DFT results

Crystal, Symmetry, Functional, Share of the lattice thermal conductivity that is tunnelling between modes at 300 K by the Boltzmann equation in HSE06 [%], Ratio of the best direction's lattice thermal conductivity to the worst's at 300 K by the Boltzmann equation in HSE06, Lattice thermal conductivity in its worst direction at 300 K by the Boltzmann equation in HSE06 [W/(m K)], "Mean width of the phonons, as a share of their frequency, at 300 K by the Boltzmann equation in HSE06 [%]", Mean lattice thermal conductivity in HSE06 at 300 K [W/(m K)]
ScGa2RhO6, Cm, Boltzmann equation in the hybrid HSE06, 0.50, 2.55, 19.64, 0.67, 31.9